Calculated properties

CoPd2RhSn4 [Pm] by DFT (r2SCAN) -> unit cell volume 149.3 Å³, number of atoms in the cell 8
CoMnRhSi [F-43m] by hybrid DFT (HSE06) -> volume of the unit cell 198.2 Å³, number of atoms in the cell 16
CGe3Si4 [P-43m] by DFT (PBEsol) -> unit cell volume (8 atoms) 143.4 Å³
L12 NbRu3 by r2SCAN+rVV10 -> unit cell volume 58.18 Å³, number of atoms in the cell 4
Sr2Sc2Ag2TeSe5 [Cm] by DFT (r2SCAN) -> unit cell volume (24 atoms) 616.9 Å³
BaCaZr2O6 [P4/mmm] by DFT (LDA) -> unit cell volume 137.2 Å³, number of formula units Z 1, volume per atom 13.72 Å³
Mo3As2P [P-62c] by r2SCAN+rVV10 -> cell volume (12 atoms) 186.1 Å³
Ca3Sb [P-3m1] by DFT (r2SCAN) -> unit cell volume 148.3 Å³, number of formula units Z 1
wurtzite GeC [P63mc] by DFT (r2SCAN) -> conventional cell volume (Z = 2) 47.70 Å³
Mo3Mn3Pt2 [P-6m2] by DFT (PBEsol) -> unit cell volume 108.1 Å³, number of atoms in the cell 8
Mo3NbS8 [P-6m2] by GFN1-xTB (tight binding) (remark: doubtful: it relaxed to a cell whose proportions differ from the given one's by over 8%) -> conventional cell volume (Z = 1) 208.6 Å³
Se2SnSr [Cm] by hybrid DFT (HSE06) -> volume of the unit cell (8 atoms) 238.9 Å³